Compound  Symmetry  Functional  Result
tetragonal La4Pd  No. 87  r²SCAN  states at the Fermi level per eV per atom of its element (La 5d) 0.95; states at the Fermi level per eV per atom of its element (La 4f) 0.098; states at the Fermi level per eV per atom of its element (Pd 4d) 0.29
tetragonal Ca6As3O2  No. 139  r²SCAN  states at the Fermi level per eV per atom of its element (Ca 3d) 0.12; states at the Fermi level per eV per atom of its element (As 4s) 0.002; states at the Fermi level per eV per atom of its element (As 4p) 1.22; states at the Fermi level per eV per atom of its element (O 2p) 0.089
ScCu2Si  Cmcm  r²SCAN  states at the Fermi level per eV per atom of its element (Sc 3d) 0.63; states at the Fermi level per eV per atom of its element (Cu 3d) 0.13; states at the Fermi level per eV per atom of its element (Si 3p) 0.42
tetragonal Sc3MnRh4  No. 123  r²SCAN  states at the Fermi level per eV per atom of its element (Sc 3d) 0.19; states at the Fermi level per eV per atom of its element (Mn 3d) 0.16; states at the Fermi level per eV per atom of its element (Rh 4d) 0.13
orthorhombic ScPTe  No. 25  r2SCAN+rVV10  states at the Fermi level per eV per atom of its element (Sc 3d) 0.26; states at the Fermi level per eV per atom of its element (P 3p) 0.073; states at the Fermi level per eV per atom of its element (Te 5s) 0.002; states at the Fermi level per eV per atom of its element (Te 5p) 0.40
rhombohedral MnFe6Co  No. 166  r²SCAN  states at the Fermi level per eV per atom of its element (Mn 3d) 0.51; states at the Fermi level per eV per atom of its element (Fe 3d) 0.37; states at the Fermi level per eV per atom of its element (Co 3d) 0.14
tetragonal MgAuZn2  No. 119  r²SCAN  states at the Fermi level per eV per atom of its element (Au 5d) 0.047; states at the Fermi level per eV per atom of its element (Zn 3d) 0.005
hexagonal Y2MgN  No. 194  r²SCAN  states at the Fermi level per eV per atom of its element (Y 4d) 0.61; states at the Fermi level per eV per atom of its element (N 2p) 0.055
tetragonal La2MnIr3Si4  No. 115  r²SCAN  states at the Fermi level per eV per atom of its element (La 5d) 0.67; states at the Fermi level per eV per atom of its element (La 4f) 0.088; states at the Fermi level per eV per atom of its element (Mn 3d) 0.52; states at the Fermi level per eV per atom of its element (Ir 5d) 0.50; states at the Fermi level per eV per atom of its element (Si 3p) 0.39
hexagonal Mn2AuC  No. 194  r²SCAN  states at the Fermi level per eV per atom of its element (Mn 3d) 0.52; states at the Fermi level per eV per atom of its element (Au 5d) 0.068; states at the Fermi level per eV per atom of its element (C 2p) 0.087
monoclinic Hf4Pd3Pt  No. 6  r²SCAN  states at the Fermi level per eV per atom of its element (Hf 5d) 0.87; states at the Fermi level per eV per atom of its element (Pd 4d) 0.12; states at the Fermi level per eV per atom of its element (Pt 5d) 0.11
orthorhombic Nb12CuSn3  No. 47  r²SCAN  states at the Fermi level per eV per atom of its element (Nb 4d) 1.38; states at the Fermi level per eV per atom of its element (Cu 3d) 0.34; states at the Fermi level per eV per atom of its element (Sn 5s) 0.026; states at the Fermi level per eV per atom of its element (Sn 5p) 0.31
monoclinic Mg3ZnIn  No. 12  r²SCAN  states at the Fermi level per eV per atom of its element (Zn 3d) 0.005; states at the Fermi level per eV per atom of its element (In 5s) 0.093; states at the Fermi level per eV per atom of its element (In 5p) 0.43
MnRu5  P-62m  r²SCAN  states at the Fermi level per eV per atom of its element (Mn 3d) 0.48; states at the Fermi level per eV per atom of its element (Ru 4d) 0.66
Zr5Si2Te  I4/mcm  r²SCAN  states at the Fermi level per eV per atom of its element (Zr 4d) 0.87; states at the Fermi level per eV per atom of its element (Si 3p) 0.14; states at the Fermi level per eV per atom of its element (Te 5s) 0.014; states at the Fermi level per eV per atom of its element (Te 5p) 0.045
tetragonal Ag2AuSnTe4  No. 121  r2SCAN+rVV10  states at the Fermi level per eV per atom of its element (Ag 4d) 0.20; states at the Fermi level per eV per atom of its element (Au 5d) 0.33; states at the Fermi level per eV per atom of its element (Sn 5s) 0.015; states at the Fermi level per eV per atom of its element (Sn 5p) 0.059; states at the Fermi level per eV per atom of its element (Te 5s) 0.006; states at the Fermi level per eV per atom of its element (Te 5p) 0.68